Calculated properties

Calculations on IrGe2 (Fm-3m) with r2SCAN meta-GGA yield a cell volume V of 207.1 Å³ and a number of formula units Z of 4.
Calculations on Ga4S3Se2Te (Cm) with rev-vdW-DF2 yield a volume of the unit cell of 442.4 Å³, a number of atoms in the cell of 20 and a volume per atom of 22.12 Å³.